Calculated properties

SrCaFeNbO6 (space group F-43m)
functional: DFT-PBE
remark: doubtful: the run may have ended in a false, metastable or unconverged electronic or spin state
volume of the unit cell (40 atoms): 485.0 Å³
volume per atom: 12.12 Å³

monoclinic KI2 (space group C2/m)
functional: DFT-HSE06
volume of the unit cell (12 atoms): 648.9 Å³

hexagonal trisodium antimonide (space group P63/mmc)
functional: DFT-r2SCAN
volume of the unit cell (8 atoms): 233.2 Å³
volume per atom: 29.14 Å³

Hf5H3 (space group R-3m)
functional: DFT-r2SCAN
volume of the unit cell (hexagonal axes, 48 atoms): 708.0 Å³

InSbO4 (space group P21/c)
functional: DFT-PBE
volume of the unit cell: 152.9 Å³
number of atoms in the cell: 12
volume per atom: 12.74 Å³

SnGeSi4 (space group C2221)
functional: DFT-r2SCAN
volume of the unit cell (24 atoms): 543.8 Å³

hexagonal Zn4MgO5 (space group P63mc)
functional: rigid-ion Morse (force field)
volume of the unit cell: 234.3 Å³
number of formula units Z: 2

hexagonal Mo2NbCN2 (space group P-6m2)
functional: PET-OMAD-S (machine-learned potential)
volume of the unit cell (Z = 1): 61.34 Å³
volume per atom: 10.22 Å³